Calculated properties

Calculations on AlSb in I-4m2 with MACE-MPA-0 (machine-learned potential) yield a unit cell volume (Z = 2) of 119.7 Å³.